With r²SCAN, we obtain for Sm3Ga2 (I4/mcm) a V/N of 27 A^3/atom. Calculations on TiW2Mo4Al (R3m) (-1% uniaxial strain along [0001]) with r²SCAN yield a V/N of 16 A^3/atom. Calculations on orthorhombic Al5Ni3Ru2 (No. 65) with PBEsol yield a V/N of 12 A^3/atom. With r²SCAN+rVV10, we obtain for monoclinic C10H14ClN5O4 (No. 11) a V/N of 9 A^3/atom. Calculations on orthorhombic C8H6Br2N2S (No. 29) with r²SCAN+rVV10 yield a V/N of 13 A^3/atom. With r²SCAN+rVV10, we obtain for monoclinic Sr6SbAs2I3 (No. 12) a V/N of 37 A^3/atom. With SevenNet-l3i5 (machine-learned potential), we obtain for orthorhombic ordered In0.25Al0.75As (No. 25) a V/N of 25 A^3/atom. Calculations on cubic RuLaNaH6 (No. 216) with r²SCAN yield a V/N of 11 A^3/atom. With r²SCAN+rVV10, we obtain for rhombohedral Y3SrTe4 (No. 160) a V/N of 31 A^3/atom. With r²SCAN+rVV10, we obtain for cubic antiperovskite SnSr3O a V/N of 27 A^3/atom. With PET-OMAD-S (machine-learned potential), we obtain for orthorhombic NbZr2Hf2N5 (No. 44) a V/N of 11 A^3/atom. With r²SCAN+U, we obtain for NiTi3Sn2(PO4)6 (R3) a V/N of 13 A^3/atom.